Crystal	Symmetry	Case	Method	Cell volume per atom [Å³ per atom]
Pd2NiAl3 intermetallic	P4/mmm	-	r2SCAN meta-GGA	13
Mg2Hf2AsP3	Pm	pressurized to 3 GPa	MACE-MPA-0 (machine-learned potential)	19
Cm(SO4)(OH)	P21/c	-	r2SCAN meta-GGA	11
thallium cadmium iron fluoride (Tl2CdFeF6)	Immm	-	r²SCAN+U	16
Fe5Ir intermetallic	C2/m	-	MACE-MPA-0 (machine-learned potential)	13
calcium ruthenium nickel germanide (Ca2RuNiGe2)	P-4m2	-	HSE06 hybrid DFT	20
Y4Ag3In	R-3m	-	r2SCAN meta-GGA	25
cobalt nitride (Co8N)	Fm-3m	-	r2SCAN meta-GGA	10